## amorphous Co59B29Ga7C5
DFT (r2SCAN) results
remark: a learned potential made the glass
isochoric specific heat capacity from harmonic phonons at 100 K: 0.217 J/g·K
isochoric specific heat capacity from harmonic phonons at 150 K: 0.319 J/g·K
isochoric specific heat capacity from harmonic phonons at 200 K: 0.387 J/g·K
isochoric specific heat capacity from harmonic phonons at 250 K: 0.434 J/g·K
isochoric specific heat capacity from harmonic phonons at room temperature: 0.467 J/g·K
isochoric specific heat capacity from harmonic phonons at 400 K: 0.508 J/g·K

## P21/c La2SiO5(10-1) on C2/c Lu2SiO5(11-1)
r2SCAN+rVV10 with HSE06 band edges results
band offset VBM(La$_2$SiO$_5$) − VBM(Lu$_2$SiO$_5$): -0.136 eV
band offset CBM(La$_2$SiO$_5$) − CBM(Lu$_2$SiO$_5$): -0.410 eV

## Ba$_4$Rh$_2$AuZn in No. 187
r2SCAN+rVV10 results
remark: metallic, and in good metals electrons carry most of the heat
B/G: 4.55
speed of sound (longitudinal): 2.27 km/s
transverse sound velocity: 0.94 km/s
average sound velocity: 1.06 km/s
Debye temperature: 94 K
minimum phonon thermal conductivity: 0.21 W/mK

## GeSb$_3$Te$_6$ in No. 146
rev-vdW-DF2 results
cell volume per atom: 34.0 Å^3/atom

## ZnCrTiSe$_3$S in No. 76
HSE06+D3 results
total magnetic moment per atom: 0.57 Bohr magnetons per atom

## famatinite Cu3SbS4 in I-42m
DFT (r2SCAN) results
remark: may be too low, without LO-TO splitting
maximum phonon frequency: 327 1/cm

## Ti$_2$Mn$_2$Ir$_2$GeSi in No. 115
DFT (r2SCAN) results
absolute value of the nuclear quadrupole coupling constant of germanium: 0.984 MHz
highest zero-field quadrupole resonance frequency of the Ge nuclei: 0.164 MHz
η of the EFG at Si: 0.00

## FeTiO$_3$ in No. 9
r2SCAN+U and HSE06 results
elastic constant C$_{46}$: 8.2 GPa

## CuAlZrS$_4$ in No. 74
DFT (r2SCAN) results
EFG V$_{zz}$ (Cu): -2.22 ×10²¹ V/m²
η of the EFG at Cu: 0.72
absolute value of the nuclear quadrupole coupling constant of copper: 11.8 MHz
highest zero-field quadrupole resonance frequency of the Cu nuclei: 6.40 MHz
EFG V$_{zz}$ (Al): 1.34 ×10²¹ V/m²
η of the EFG at Al: 0.32

## Nb$_2$V$_4$O$_9$ in No. 158, double counting: following, bands: r2scan, kelvin: 600, wavelength: 633
r2SCAN+DMFT at 600 K with no U on the anions results
theoretical paramagnetic bandgap E$_g$ in the dynamical mean-field theory optics calculation: 1.4 eV

## LaCo$_2$Zn in No. 160
DFT (r2SCAN) results
saturation magnetic polarisation J$_s$: 0.45 T
DOS spin polarization at E$_F$: 33 %

## FeCo$_3$Ga$_2$ in No. 123
DFT (r2SCAN) results
centroid of the Fe-projected phonon DOS: 234 1/cm
centroid of the Co-projected phonon DOS: 208 1/cm
centroid of the Ga-projected phonon DOS: 188 1/cm

## NdZn$_5$ in No. 191
DFT (r2SCAN) results
Im ε$_{inter}$ at ħω = 0.5 eV: 54
Im ε$_{inter}$ at ħω = 0.75 eV: 28
Im ε$_{inter}$ at ħω = 1 eV: 27
Im ε$_{inter}$ at ħω = 1.25 eV: 27
Im ε$_{inter}$ at ħω = 1.5 eV: 21
Im ε$_{inter}$ at ħω = 2 eV: 24

## CaZnPb in P63mc
HSE06 + spin-orbit coupling results
intrinsic Seebeck coefficient along the a axis at room temperature: -28 μV K⁻¹
intrinsic Seebeck coefficient along the a axis at 600 K: -52 μV K⁻¹
intrinsic Seebeck coefficient along the a axis at 900 K: -69 μV K⁻¹
Seebeck coefficient S$_c$ of the undoped material at room temperature: 2 μV K⁻¹
Seebeck coefficient S$_c$ of the undoped material at 600 K: 3 μV K⁻¹
Seebeck coefficient S$_c$ of the undoped material at 900 K: 4 μV K⁻¹

## Sr$_2$GaRhO$_5$ in No. 36
hybrid DFT (HSE06) results
theoretical energy gap: 3.04 eV

## Ni$_2$CoFe$_3$(PO$_4$)$_6$ in No. 146
hybrid DFT (HSE06) results
theoretical energy gap for one spin direction: 2.76 eV

## Y$_2$Pt$_4$InSi$_3$ in No. 115
DFT (r2SCAN) results
position of the reflectivity dip: 520 nm
reflectance at the local minimum of the reflection spectrum: 38 %

## FeV$_5$O$_{12}$ in No. 1
hybrid DFT (HSE06) results
largest absolute integrated magnetization in any Fe atomic sphere: 3.42 Bohr magnetons
largest absolute integrated magnetization in any V atomic sphere: 1.87 Bohr magnetons

## Co$_4$AgNi in No. 187
r2SCAN+rVV10 results
density of states within about 0.2 eV of the Fermi energy: 0.547 states/eV per atom
degree of spin polarisation around E$_F$: -51.81 %
maximum site-projected spin moment: 1.880 Bohr magnetons

## Mn$_2$CoRu in No. 44
DFT (r2SCAN) results
elastic constant C$_{11}$: 199 GPa
elastic constant C$_{12}$: 133 GPa
elastic constant C$_{13}$: 136 GPa
elastic constant C$_{22}$: 294 GPa
elastic constant C$_{23}$: 50.3 GPa
elastic constant C$_{33}$: 274 GPa

## Sr$_2$InRh$_3$O$_8$ in No. 160
DFT (r2SCAN) results
effective mass of conduction electrons within the a–b plane: 1.1 mₑ
conduction-band effective mass along c: 1.7 mₑ

## Cs$_2$K$_4$Cu$_2$O$_5$ in No. 5
r2SCAN+U results
Neel temperature: 2.7 K
T$_{MFA}$: 38 K
θ$_{CW}$: 33 K
spin wave (SW) bandwidth W$_{SW}$: 38 meV
max. magnon speed: 1.5 km/s
slowest magnon speed: 0.22 km/s

## CoMoSe$_4$ in No. 156
r2SCAN+rVV10 results
density ρ: 6.69 g cm⁻³
cohesion energy: 4.14 eV per atom
N(E$_F$): 0.367 per eV per atom

## La4CoPdI2 in P2/m
r2SCAN+rVV10 results
DOS(E$_F$) (with SOC): 0.61 per eV per atom